DFT results

We ran DD-RSH-CAM on the point defect H_i in Mg1 Te2 Zn1 in I-42d and found that its (+/-) thermodynamic transition level above the valence band edge is 1.50 eV and its (+/-) thermodynamic transition level below the conduction band edge is 1.85 eV.

When the point defect La_Sr in Cu1 S3 Sc1 Sr1 in Cmcm is calculated with HSE06, the (+/0) thermodynamic transition level above the valence band edge is 1.85 eV and the (+/0) thermodynamic transition level below the conduction band edge is 0.04 eV.